Calculated properties

## orthorhombic ordered Ba0.5Ca0.5Ga [Cmcm]
DFT (r2SCAN) results
NN Ga–Ga separation: 2.50 angstrom
minimum calcium–gallium bond distance d_min: 3.14 angstrom
minimum barium–gallium bond distance d_min: 3.53 angstrom

## HoRe2 [P63/mmc]
DFT (r2SCAN) results
NN Re–Re separation: 2.62 angstrom
minimum holmium–rhenium bond distance d_min: 3.13 angstrom

## Rb4KHg3F12 [Im-3m]
DFT (r2SCAN) results
minimum mercury–fluorine bond distance d_min: 2.12 angstrom
minimum potassium–fluorine bond distance d_min: 2.46 angstrom
minimum rubidium–fluorine bond distance d_min: 3.24 angstrom

## ZnAlON [Pca21]
DFT (r2SCAN) results
minimum aluminum–nitrogen bond distance d_min: 1.79 angstrom
minimum aluminum–oxygen bond distance d_min: 1.82 angstrom
minimum zinc–nitrogen bond distance d_min: 1.94 angstrom

## tetragonal Ta2WRh9 [P4/mmm]
DFT (r2SCAN) results
NN Rh–Rh separation: 2.69 angstrom
minimum tungsten–rhodium bond distance d_min: 2.69 angstrom
minimum tantalum–rhodium bond distance d_min: 2.72 angstrom

## monoclinic SrNiIn [C2/m]
DFT (r2SCAN) results
NN Ni–Ni separation: 2.48 angstrom
minimum nickel–indium bond distance d_min: 2.58 angstrom
minimum strontium–nickel bond distance d_min: 2.90 angstrom

## RbK2GdV2O8 [P-3m1]
DFT (r2SCAN) results
minimum vanadium–oxygen bond distance d_min: 1.65 angstrom
minimum gadolinium–oxygen bond distance d_min: 2.28 angstrom
minimum potassium–oxygen bond distance d_min: 2.59 angstrom
minimum rubidium–oxygen bond distance d_min: 3.07 angstrom

## tetragonal SrCa2LaIr [P4/mmm]
DFT (r2SCAN) results
minimum lanthanum–iridium bond distance d_min: 2.76 angstrom
minimum calcium–iridium bond distance d_min: 2.90 angstrom
minimum strontium–calcium bond distance d_min: 4.00 angstrom

## monoclinic GaCl3 (gallium trichloride) [C2/m]
r2SCAN+rVV10 results
minimum gallium–chlorine bond distance d_min: 2.11 angstrom

## tetragonal Ca2MnPd5Cu2 [P4/mbm]
DFT (r2SCAN) results
minimum palladium–copper bond distance d_min: 2.51 angstrom
minimum calcium–copper bond distance d_min: 2.70 angstrom
minimum manganese–palladium bond distance d_min: 2.76 angstrom

## delta-zinc dicyanoaurate
DFT (r2SCAN) results
minimum carbon–nitrogen bond distance d_min: 1.16 angstrom
minimum zinc–nitrogen bond distance d_min: 1.95 angstrom
minimum gold–carbon bond distance d_min: 1.97 angstrom

## tetragonal La2IrAl8 [P4/mmm]
DFT (r2SCAN) results
minimum iridium–aluminum bond distance d_min: 2.56 angstrom
NN Al–Al separation: 2.65 angstrom
minimum lanthanum–aluminum bond distance d_min: 3.10 angstrom

## orthorhombic Ca3SnCl2 [Immm]
r2SCAN+rVV10 results
minimum calcium–tin bond distance d_min: 2.98 angstrom
minimum calcium–chlorine bond distance d_min: 2.99 angstrom

## cubic In2V2O7 [Fd-3m]
r2SCAN+U results
minimum vanadium–oxygen bond distance d_min: 1.92 angstrom
minimum indium–oxygen bond distance d_min: 2.13 angstrom

## tetragonal RbNa2NbO4 [I-42m]
DFT (r2SCAN) results
minimum niobium–oxygen bond distance d_min: 1.86 angstrom
minimum sodium–oxygen bond distance d_min: 2.33 angstrom
minimum rubidium–oxygen bond distance d_min: 2.87 angstrom

## monoclinic K4PaNp3O12 [C2/m]
DFT (r2SCAN) results
minimum neptunium–oxygen bond distance d_min: 2.02 angstrom
minimum protactinium–oxygen bond distance d_min: 2.12 angstrom
minimum potassium–oxygen bond distance d_min: 3.00 angstrom

## Y2Fe6Ge3 [P-62m]
DFT (r2SCAN) results
NN Fe–Fe separation: 2.35 angstrom
minimum iron–germanium bond distance d_min: 2.49 angstrom
minimum yttrium–germanium bond distance d_min: 2.97 angstrom

## Sr2ZnSi [P21/m]
DFT (r2SCAN) results
minimum zinc–silicon bond distance d_min: 2.61 angstrom
minimum strontium–silicon bond distance d_min: 3.26 angstrom
minimum strontium–zinc bond distance d_min: 3.26 angstrom

## Gd2YNiPt2Sn3 [Amm2]
DFT (r2SCAN) results
minimum nickel–tin bond distance d_min: 2.70 angstrom
minimum platinum–tin bond distance d_min: 2.87 angstrom
minimum yttrium–platinum bond distance d_min: 3.00 angstrom
minimum gadolinium–platinum bond distance d_min: 3.01 angstrom

## Li3Co(BO3)2 [P-1]
r2SCAN+U results
minimum boron–oxygen bond distance d_min: 1.34 angstrom
minimum cobalt–oxygen bond distance d_min: 1.82 angstrom
minimum lithium–oxygen bond distance d_min: 1.90 angstrom

## triclinic Co3O2F4 [P-1]
r2SCAN+U results
minimum cobalt–oxygen bond distance d_min: 1.74 angstrom
minimum cobalt–fluorine bond distance d_min: 1.96 angstrom

## tetragonal YNiAs2 [P4/nmm]
DFT (r2SCAN) results
minimum nickel–arsenic bond distance d_min: 2.36 angstrom
NN As–As separation: 2.78 angstrom
minimum yttrium–arsenic bond distance d_min: 3.00 angstrom

## orthorhombic NbWMo4 [Cmmm]
DFT (r2SCAN) results
NN Mo–Mo separation: 2.73 angstrom
minimum niobium–molybdenum bond distance d_min: 2.76 angstrom
minimum tungsten–molybdenum bond distance d_min: 2.76 angstrom

## orthorhombic CsH2I [Pmmn]
r2SCAN+rVV10 results
NN H–H separation: 0.75 angstrom
minimum hydrogen–iodine bond distance d_min: 3.09 angstrom
minimum cesium–hydrogen bond distance d_min: 3.24 angstrom

## hexagonal Y2Mn12GaGe11 [P6mm]
DFT (r2SCAN) results
minimum gallium–germanium bond distance d_min: 2.50 angstrom
minimum manganese–germanium bond distance d_min: 2.51 angstrom
NN Ge–Ge separation: 2.53 angstrom
minimum yttrium–germanium bond distance d_min: 2.80 angstrom
minimum yttrium–gallium bond distance d_min: 2.82 angstrom

## C10H14ClN5O4 [P21/m]
r2SCAN+rVV10 results
minimum hydrogen–nitrogen bond distance d_min: 1.03 angstrom
minimum carbon–hydrogen bond distance d_min: 1.08 angstrom
minimum carbon–oxygen bond distance d_min: 1.25 angstrom
minimum carbon–nitrogen bond distance d_min: 1.34 angstrom
minimum hydrogen–chlorine bond distance d_min: 2.13 angstrom

## MgGa3Al [Cmce]
DFT (r2SCAN) results
NN Ga–Ga separation: 2.58 angstrom
minimum gallium–aluminum bond distance d_min: 2.63 angstrom
minimum magnesium–gallium bond distance d_min: 2.81 angstrom

## MnH2F6 [C2/c]
r2SCAN+U+rVV10 results
minimum hydrogen–fluorine bond distance d_min: 0.95 angstrom
minimum manganese–fluorine bond distance d_min: 1.71 angstrom

## rhombohedral SrZrF6 (strontium hexafluorozirconate) [R-3m]
DFT (r2SCAN) results
minimum zirconium–fluorine bond distance d_min: 2.01 angstrom
minimum strontium–fluorine bond distance d_min: 2.64 angstrom

## monoclinic Gd3Al4AmO12 [Pm]
DFT (r2SCAN) results
minimum aluminum–oxygen bond distance d_min: 1.89 angstrom
minimum gadolinium–oxygen bond distance d_min: 2.31 angstrom
minimum americium–oxygen bond distance d_min: 2.35 angstrom

## orthorhombic K3Na2SiP3 [Cmce]
r2SCAN+rVV10 results
minimum silicon–phosphorus bond distance d_min: 2.30 angstrom
minimum sodium–phosphorus bond distance d_min: 2.78 angstrom
minimum potassium–phosphorus bond distance d_min: 3.21 angstrom
minimum potassium–sodium bond distance d_min: 3.29 angstrom

## orthorhombic Cs2Bi3 [Fmmm]
r2SCAN+rVV10 results
NN Bi–Bi separation: 2.97 angstrom
minimum cesium–bismuth bond distance d_min: 4.01 angstrom